According to DFT (r2SCAN), orthorhombic Sr₂Cu₃O₅ in Cmmm, orthorhombic has a unit-cell volume of 262.8 Å³ and a number of formula units Z of 2.
At the r2SCANh level, Mg16Sn8Ge8BiP31 in P1 shows a conventional cell volume of 1516 Å³ and a number of atoms in the cell of 64.
According to DFT (PBEsol), tetragonal Nb₃Ru₄Al in I4/mmm, tetragonal has a volume of the conventional unit cell of 238.0 Å³ and a number of atoms in the cell of 16.
At the DFT (PBEsol) level, rhombohedral Ti₃VWN₅ in R3m, rhombohedral shows a unit-cell volume (hexagonal axes, Z = 3) of 277.2 Å³.